Calculated properties

crystal, space group, method, remark, result
monoclinic HfTe3, C2/m, rev-vdW-DF2, -, volume of the conventional unit cell (16 atoms) 459.2 Å³
orthorhombic Sr2Cu2SbAs, Imma, SevenNet-l3i5 (machine-learned potential), -, unit-cell volume 590.2 Å³; number of formula units Z 4; volume per atom 24.59 Å³
tetragonal Y2CuAgC, P4/mmm, MS-PBEl, -, conventional cell volume (5 atoms) 95.29 Å³
PbTiO2S, P4/mmm, PBEsol, -, unit cell volume 75.58 Å³; number of formula units Z 1; volume per atom 15.12 Å³
LiAlI4, I-4, PBEsol, doubtful: it relaxed to a cell whose proportions differ from the given one's by over 8%, volume of the conventional unit cell 469.5 Å³; number of atoms in the cell 12
hexagonal KLiBa2Ir2O9, P63/mmc, HSE06, -, unit-cell volume (30 atoms) 414.9 Å³
trigonal AgCoRhF6, P312, AM05+U, -, cell volume V 126.7 Å³; number of atoms in the cell 9; volume per atom 14.08 Å³
cubic GeTe, Fm-3m, revTPSS, -, unit cell volume 200.0 Å³; number of formula units Z 4
monoclinic La2Hf2O7, C2/m, PBEsol+U, -, unit cell volume (Z = 2) 392.3 Å³; volume per atom 17.83 Å³
tetragonal Sm2Al3O6N, P-421m, r2SCAN, -, unit cell volume (Z = 2) 308.6 Å³
tetragonal ordered Ti2Ga0.5Al2.5, P4/m, r2SCAN, -, unit cell volume (10 atoms) 157.5 Å³
monoclinic Ba2CN2Br2, C2/m, HSE06, -, volume of the unit cell 377.5 Å³; number of atoms in the cell 14
MgCd3Zn2S6, P3m1, PBE, -, cell volume (Z = 1) 281.4 Å³
orthorhombic AgCu2Al4, Cmmm, r2SCAN, -, cell volume V (14 atoms) 212.3 Å³
tetragonal UNi2P2, P4/nmm, r2SCAN, -, conventional cell volume (10 atoms) 143.5 Å³; volume per atom 14.35 Å³
triclinic LiSr2(SO4)2(OH), P1, PBEsol, -, cell volume 569.7 Å³; number of formula units Z 3